Calculated properties

With r²SCAN shifted to the HSE06 gap + spin-orbit coupling, we obtain for SrPbU2O8 (R-3m) a refractive index at long wavelengths of 2.39, an electronic permittivity of 5.73, a refractive index at 589 nm of 2.54, a birefringence at long wavelengths of 0.001, a birefringence at 589 nm of 0.061 and a Abbe number of 12.
Calculations on Ga₃SnB₄O₁₂ (R32, rhombohedral) with r²SCAN shifted to the HSE06 gap yield a refractive index at long wavelengths of 2.17, an electronic permittivity of 4.73, a refractive index at 589 nm of 1.67, a birefringence at long wavelengths of 0.276, a birefringence at 589 nm of 0.092 and an onset of direct absorption at 1 per μm of 1.34 eV.
With r²SCAN shifted to the HSE06 gap, we obtain for zinc beryllium selenide (ZnBeSe₂) (Pna2₁, orthorhombic) a refractive index at long wavelengths of 2.41, an electronic permittivity of 5.81, a refractive index at 589 nm of 2.52, a birefringence at long wavelengths of 0.033, a birefringence at 589 nm of 0.039 and a Abbe number of 19.
With r²SCAN+rVV10 shifted to the HSE06 gap, we obtain for CeSe₂S (P2₁/m, monoclinic) a refractive index at long wavelengths of 3.03, an electronic permittivity of 9.16, a refractive index at 589 nm of 3.47, a birefringence at long wavelengths of 0.292, a birefringence at 589 nm of 0.578 and an onset of direct absorption at 1 per μm of 1.57 eV.